First-principles data

crystal & space group & theory & result \\
\hline
Mg$_3$ZnO$_4$ & No. 12 & rigid-ion Morse (force field) & volume of the conventional unit cell 150.5 Å³; number of formula units Z 2 \\
AgCuZnSiSe$_4$ & No. 82 & LDA & conventional cell volume 344.5 Å³; number of formula units Z 2 \\
La2NiMnO6 & P21/c & r²SCAN & unit-cell volume (Z = 2) 231.6 Å³ \\
KZr$_2$S$_3$ & No. 164 & r²SCAN & unit cell volume (Z = 1) 126.5 Å³ \\
TlTa$_6$S$_4$ & No. 26 & r²SCAN & cell volume 466.0 Å³; number of formula units Z 2 \\
PdAu$_4$ & No. 71 & HSEsol & conventional cell volume 164.2 Å³; number of formula units Z 2 \\
Cd2AuInTe4 & I-42m & r2SCAN+rVV10 & cell volume V (16 atoms) 538.4 Å³; volume per atom 33.65 Å³ \\
SnZrSiO$_6$ & No. 3 & GGA-PBE & unit-cell volume (9 atoms) 185.9 Å³; volume per atom 20.66 Å³ \\
Co3PtSi4 & R3 & r²SCAN & volume of the unit cell (hexagonal axes) 275.6 Å³; number of atoms in the cell 24; volume per atom 11.48 Å³ \\
CaICl$_3$ & No. 10 & r2SCAN+rVV10 & unit cell volume 157.9 Å³; number of formula units Z 1 \\
CaPdTe & No. 216 & r²SCAN & unit cell volume 294.3 Å³; number of formula units Z 4; volume per atom 24.53 Å³ \\
MgNbIrNi & F-43m & SevenNet-l3i5 (machine-learned potential) & unit cell volume (16 atoms) 240.5 Å³ \\
LaY$_5$W$_4$Sb$_2$O$_{24}$ & No. 3 & r²SCAN & cell volume V (Z = 1) 466.9 Å³ \\
IrCuBe$_2$ & No. 225 & r²SCAN & volume of the conventional unit cell (Z = 4) 163.2 Å³ \\
K$_4$Na$_2$AsBi & No. 187 & PET-MAD-S 1.6 (machine-learned potential) & unit cell volume 287.5 Å³; number of formula units Z 1 \\
MgRh$_4$O$_8$ & No. 160 & GGA-PBEsol & cell volume V (hexagonal axes, Z = 3) 454.9 Å³ \\